Q: What does r²SCAN+D4 give for hexagonal CaCdOS in P63mc?
A: The mean electron mass is 0.29 m_e.

Task: estimate the r²SCAN result for monoclinic PbSeO3 in P21/c.
Answer: mean electron mass 1.70 m_e

Task: estimate the r²SCAN+U result for tetragonal Nb2VO6 in P42/mnm.
Answer: mean electron mass 2.30 m_e

Task: estimate the DFT-LDA result for monoclinic InGaSe2I2 in Cm.
Answer: mean electron mass 0.24 m_e

Task: estimate the HISS result for In5AlP6 in P3m1.
Answer: mean electron mass 0.13 m_e

Task: estimate the SCC-DFTB+LJ (tight binding) result for C34H16 in P21/c (-2.25% biaxial strain in the (001) plane, other dimensions held).
Answer: mean electron mass 5.75 m_e

Q: What does r²SCAN+U give for monoclinic MnO(PO4) in C2/c?
A: The mean electron mass is 3.50 m_e.

Task: estimate the r²SCAN+rVV10 result for orthorhombic SiNF in Pmn21.
Answer: mean electron mass 0.60 m_e

Q: What does r²SCAN+D3(BJ) give for monoclinic C13H10N4O5 in C2 (2 GPa) (remark: doubtful)?
A: The mean electron mass is 2.81 m_e.

Q: What does r²SCAN give for monoclinic LuRu3O9 in P21/m?
A: The mean electron mass is 1.60 m_e.

Task: estimate the PBEsol+U result for monoclinic NbVO5 in P21/m.
Answer: mean electron mass 1.82 m_e

Task: estimate the r²SCAN+rVV10 result for orthorhombic Rb2PdBr3Cl in Amm2.
Answer: mean electron mass 0.94 m_e

Task: estimate the r²SCAN+D3(BJ)-ATM result for Sc4Rh4Te3S in P-43m.
Answer: mean electron mass 0.19 m_e

Task: estimate the TASK result for monoclinic Al2ZnSnN4 in Pm.
Answer: mean electron mass 0.23 m_e

Task: estimate the r²SCAN+U+rVV10 result for monoclinic InTiI4 in C2/m.
Answer: mean electron mass 4.50 m_e

Task: estimate the r²SCAN result for monoclinic SrLa2WO7 in P21/c.
Answer: mean electron mass 3.60 m_e